First-principles data

According to PBEsol, MnFe₂Ni (P4mm) (remark: doubtful) has a unit cell volume of 41.51 Å³, a number of atoms in the cell of 4 and a volume per atom of 10.38 Å³.

According to PBEsol, Ag₅Cu₃ (P4/mmm) has a unit cell volume (8 atoms) of 117.4 Å³ and a volume per atom of 14.67 Å³.

At the r2SCAN level, CrVO4-type TlPO₄ shows a cell volume of 315.1 Å³ and a number of atoms in the cell of 24.

According to HSE12, Ba2Mg2PbGe (Imma) has a volume of the unit cell of 758.0 Å³ and a number of formula units Z of 4.

According to r2SCAN, Ga₂B (C2/m) has a cell volume V of 2290 Å³, a number of formula units Z of 48 and a volume per atom of 15.90 Å³.

According to HSE06, Ba2TiSnO6 (Fm-3m) has a volume of the conventional unit cell of 530.8 Å³ and a number of atoms in the cell of 40.

According to PBEsol, TiWMoAl (F4̄3m) has a volume of the conventional unit cell (Z = 4) of 244.5 Å³.

According to GAM, CsCuBr2I (I4/mmm) has a unit cell volume of 771.8 Å³ and a number of formula units Z of 4.